Computed values

C3Si2 (I41/amd) by GFN1-xTB (tight binding) → unit cell volume 196.7 Å³, number of formula units Z 4, volume per atom 9.834 Å³
B2 SrCd by DFT-r2SCAN → unit cell volume 65.94 Å³, number of atoms in the cell 2
LuTlPo2 (R-3m) by optB88-vdW → unit cell volume (hexagonal axes, 12 atoms) 437.2 Å³
NaNiGa2Al4 (P4/mmm) by DFT-PBEsol → unit cell volume (8 atoms) 140.2 Å³
Nb4NiPt (P2/m) by DFT-r2SCAN → unit cell volume 97.04 Å³, number of atoms in the cell 6, volume per atom 16.17 Å³
In2BP3 (I-4m2) by AM05 → unit cell volume 242.2 Å³, number of atoms in the cell 12
Sc2TaCu2P4 (P-3m1) by DFT-r2SCAN → unit cell volume 147.9 Å³, number of atoms in the cell 9
NiCu (Pm-3m) by DFT-PBEsol → unit cell volume (2 atoms) 21.66 Å³